r2SCAN gives Ta2Cr3B4 [P21/c] an unscreened Drude plasma frequency ħω_p of 3.20 eV, a lowest of the three principal unscreened plasma energies of 2.95 eV, a total solar absorptance of an opaque surface of 42 %, a T_lum (film thickness 10 nm) of 24 %, an energy width ΔE of the hyperbolic window of 0.00 eV and an interband ε_2 averaged over 800–2500 nm of 47.
r2SCAN predicts that Hf4N5Ti [I4/m] has a local magnetic moment on Ti of 0.33 μ_B.
r2SCAN gives La3O6Rh [R-3] a static ε_r of 17.0.
derived from r2SCAN+rVV10 and from the RPA on formation and cohesion (on r2SCAN's orbitals) predicts that CdP2 [Pna2_1] has a volumetric heat of formation (RPA, exothermic positive) of 1.01 kJ/cm³.
r2SCAN predicts that BaScZn10 [Pmmm] has a ρλ along the worst axis of 23.9 ×10⁻¹⁶ Ω m².
r2SCAN predicts that Mn5Nb4Ti [P4/mmm] has an electronic density of states at the Fermi level N(E_F) of 0.35 per eV per atom.
r2SCAN gives BePd on Si(110) an interfacial energy per unit area (γ_int) of 0.65 J/m^2.
r2SCAN+rVV10 with HSE06 band edges predicts that the orthorhombic PtGe(011)/orthorhombic PbZrO3(011) interface (remark: this method failed a lab check: a barrier's change between two metals on one substrate) has an n-type barrier height of 1.13 eV and a p-type barrier height of 2.41 eV.
SevenNet-l3i5 (machine-learned potential) predicts that MgNiRh2 [I-4m2] has a Voigt–Reuss–Hill shear modulus of 46.34 GPa, a Young's modulus (Voigt–Reuss–Hill average) of 128.4 GPa, a single-crystal elastic constant C11 of 208.7 GPa, a single-crystal elastic constant C12 of 171.9 GPa, a single-crystal elastic constant C13 of 171.9 GPa and a single-crystal elastic constant C33 of 242.5 GPa.
r2SCAN+rVV10 predicts that SiOF2 [Pbcm] (remark: without LO-TO splitting) has a top zone-centre optical mode of 1201 cm-1.
r2SCAN+rVV10 predicts that an orthorhombic PtGe2(101)/chalcopyrite ZnSnSb2(100) junction has a shortest interfacial contact distance of 2.51 angstrom and an interfacial dipole energy of 0.14 eV.
r2SCAN predicts that InNi6Zn [P-6m2] has an atomic volume of 11.9 Å^3/atom.
HSE06 + SOC predicts that electrons in BeP2 [P41212] has a Seebeck coefficient at 300 K and a carrier concentration of 1e+18 cm⁻³ of -550 μV K⁻¹, a Seebeck coefficient at 300 K and a carrier concentration of 1e+19 cm⁻³ of -352 μV K⁻¹, a Seebeck coefficient at 300 K and a carrier concentration of 1e+20 cm⁻³ of -159 μV K⁻¹ and a Seebeck coefficient at 300 K and a carrier concentration of 1e+21 cm⁻³ of -37 μV K⁻¹.
r2SCAN predicts that Lu2O2Se [P-3m1] has an occupation n_4p per Se atom of 4.7 and a selenium 4p band centre (filled states only, valence band top at zero) of -2.17 eV.
r2SCAN predicts that HfNiS5Sr2 [Cmc2_1] has a m_h* along a of 0.31 m₀, an effective mass of holes in the c direction of 1.7 m₀ and a m_h* along b of 2.9 m₀.
r2SCAN gives CaIn2O4 [Pnma] a bulk modulus B_0 of 150 GPa.
r2SCAN with HSE06 band edges gives Ho_Al in Al2GeSe [I-42d] (at the allowed chemical potentials that minimize its formation energy) a ΔH_f (E_F = E_VBM + E_g/2) of 2.16 eV.
r2SCAN+rVV10 gives a tetragonal WB(001)/rhombohedral LiRhO2(0001) junction a shortest interfacial contact distance of 2.33 angstrom and an interfacial dipole energy of 2.03 eV.
r2SCAN+rVV10 shifted to the HSE06 gap gives Ga4InS7 [Pmn2_1] a static refractive index n(0) of 2.45, an ε_inf of 5.99, an index of refraction at 589 nm of 2.59, a long-wavelength refractive-index anisotropy of 0.045, a birefringence at 589 nm of 0.085 and a lowest photon energy with direct absorption coefficient α_dir ≥ 1 μm⁻¹ of 1.35 eV.
r2SCAN gives BaF9Rb3Zn2 [P-3m1] a Zn quadrupolar coupling constant C_Q (absolute value) of 1.52 MHz and a highest Zn NQR frequency of 0.457 MHz.
DD-RSH-CAM gives V_P in P4SiSnZn2 [I-4] a (0/+1) thermodynamic transition level above the valence band edge of 0.87 eV, a donor ionization energy (0/+1) of 1.16 eV, an acceptor ionization energy (-1/0) of 1.31 eV and a (-1/0) thermodynamic transition level below the conduction band edge of 0.72 eV.
Measurements on NbSe2 (trigonal prismatic polymorph) find a band gap of 0 eV (a metal, no gap). mBEEF predicts that NbSe2 [R-3m] has a theoretical band gap of 0.00 eV.
r2SCAN gives Ca2FeGe3Pt4 [P-4m2] an E_f of -0.76 eV atom⁻¹.
r2SCAN gives CN7Ta8 [Fm-3m] a bulk modulus (K) of 341 GPa.
HSE06 predicts that CuK2O12P4 [Cc] has a largest sphere-integrated Cu moment magnitude of 0.81 μ_B.
r2SCAN gives antifluorite ORb2 a rutile-phase energy relative to the reference structure of 60 meV atom⁻¹.
r2SCAN + SOC gives hole-type charge carriers in InN4TaZn2 [Pmn2_1] a Seebeck coefficient at 600 K and a carrier concentration of 1e+18 cm⁻³ of 673 μV K⁻¹, a Seebeck coefficient at 600 K and a carrier concentration of 1e+19 cm⁻³ of 476 μV K⁻¹, a Seebeck coefficient at 600 K and a carrier concentration of 1e+20 cm⁻³ of 286 μV K⁻¹ and a Seebeck coefficient at 600 K and a carrier concentration of 1e+21 cm⁻³ of 134 μV K⁻¹.
HSE06 gives C6H8FeN8O2S2 [C2/c] a theoretical band gap of 3.13 eV.
r2SCAN gives PdRh2Te4 [C2/m] an optical dielectric constant (real part, 633 nm) of -6.3 and an imaginary part of the relative permittivity at 633 nm of 21.
WC predicts that CaGe [Cmcm] (+3% biaxial strain in the (001) plane) has a theoretical band gap of 0.00 eV.
r2SCAN gives Hf3N8NbZr3 [R-3m] an optical dielectric constant (real part, 633 nm) of -6.4 and an imaginary part of the relative permittivity at 633 nm of 2.1.
r2SCAN predicts that BaCrS3 [Pnma] has a max. atomic-sphere spin moment m_s of 2.20 μ_B, an average spin splitting in the highest 1 eV of occupied states of 0.024 eV, an avg. spin splitting (CBM to CBM + 1 eV) of 0.013 eV, a highest degree of spin polarisation of an electric current of 9 % and a ΔE (lowest non-altermagnetic order minus lowest altermagnetic order) of 18 meV per magnetic atom.